First-principles data

With LDA, we obtain for tetragonal Co2CuAl3 (#123) (-0.75% (100) biaxial strain) a density of states within about 0.2 eV of the Fermi level of 0.418 states/eV per atom, an energy relative to the unstrained cell of 1.180 meV/atom and a mean in-plane stress, positive in tension of -2.183 GPa.
With r²SCAN, we obtain for orthorhombic Zr2Se (#58) (at 300 kelvin) (remark: metallic, and in good metals electrons carry most of the heat; the lattice part leaves out scattering by electrons, so may be too high) a lattice thermal conductivity (a) of 4.2 W/(m K), a lattice thermal conductivity (b) of 4.0 W/(m K) and a lattice thermal conductivity (c) of 9.1 W/(m K).
With HSE06 with spin–orbit coupling, we obtain for holes in La3YO6 (R-3) (remark: The holes are so heavy that they may hop rather than move in bands, which the calculation assumes) a Seebeck coefficient at 600 K (doping 1e+18 per cm³) of 837 μV/K, a Seebeck coefficient at 600 K (doping 1e+19 per cm³) of 639 μV/K, a Seebeck coefficient at 600 K (doping 1e+20 per cm³) of 440 μV/K and a Seebeck coefficient at 600 K (doping 1e+21 per cm³) of 241 μV/K.
With r²SCAN, we obtain for Na2TeO3 (P21/c) (at 300 K) a frequency below which heat is carried in 100 nm grains (50%) of 54 cm-1 and a frequency below which heat is carried in 100 nm grains (90%) of 154 cm-1.
Calculations on Nb4WCN4 (Amm2) with r²SCAN yield a net moment of 0.00 μB per atom.
With HSE06, we obtain for monoclinic Li3Y2PaTe6 (#12) a calculated band gap of 0.00 eV.
Calculations on tetragonal Mg2CuIn (#139) with r²SCAN yield a states at the Fermi level of 0.29 per eV per atom.
With r²SCAN+rVV10 with HSE06 band edges, we obtain for the trigonal Ho2O2Se(0001)/cubic KHgF3(100) heterointerface (remark: 4f levels left out) a valence offset (film less substrate) of 1.86 eV and a conduction offset (film less substrate) of 2.66 eV.
With HSE06, we obtain for triclinic ordered Al0.25In0.75P0.5As0.25Sb0.25 (#1) (+1% axial strain in the [010] direction) a lowest optical phonon at the zone centre (negative if imaginary) of 62.43 cm⁻¹.
With r²SCAN, we obtain for a neutral P-site vacancy (site 4 of 4) in monoclinic In6AlP7 (#8) (28 atoms/cell) a mean outward shift of the defect site's first shell of neighbours of -0.134 Å and a largest shift of a host atom of 0.458 Å.
Calculations on orthorhombic ZrSb3 (#26) with r²SCAN+D4 yield an exfoliation energy of 32.3 meV/Å² and an exfoliation energy without the dispersion term of 15.9 meV/Å².
With r²SCAN, we obtain for a hexagonal BaGdZn2Ge2(10-14) slab (#194) a work function of 3.40 eV.
Calculations on tetragonal BaFeRuGe2 (#119) with r²SCAN yield a net moment of 0.49 μB per atom.
With r²SCAN, we obtain for ZnGe(PO4)2 (C2/m) (at 300 K) a lattice thermal conductivity in 100 nm grains of 3.2 W/(m K) and an isochoric heat capacity of 2.47 MJ/(m³ K).
Calculations on monoclinic CsZnH3 (#14) with r²SCAN yield a mean Bader basin volume (Cs) of 40.4 Å³, a mean Bader basin volume (Zn) of 17.3 Å³ and a mean Bader basin volume (H) of 13.4 Å³.
Calculations on fluorite CaF2 with r²SCAN yield a mean electron mass of 0.56 electron masses.